Rb2Cu3NpF12 (C2)
functional: r2SCAN+rVV10
total magnetic moment per formula unit: 0.00 μB

Sc5Sn3 (P63/mcm)
functional: optB88-vdW
magnetic moment: 0.00 μB per formula unit

Ba3CdNb2O9 (barium cadmium niobate) (P-3m1)
functional: r2SCAN
net magnetic moment: 0.00 μB per formula unit

Fe5Ga (Cmmm)
functional: HSE06
total spin moment: 14.02 μB/formula unit